First-principles data

trigonal NiAsO₃ in P3̄1m, #162 was studied in r²SCAN+U, where its total spin moment equals 0.00 μB per formula unit.